vanadium disulfide (VS2) [No. 190] by r2SCAN+rVV10 -> magnetic moment 0.00 μB/formula unit